First-principles data

CuMg6CoO8 (P4/mmm, tetragonal) by r2SCAN+U → average Bader volume of Cu 8.7 Å^3, average Bader volume of Mg 4.5 Å^3, average Bader volume of Co 8.7 Å^3, average Bader volume of O 13.1 Å^3
KY2NbO6 (C2/m, monoclinic) by HSE06 → theoretical bandgap 5.3 eV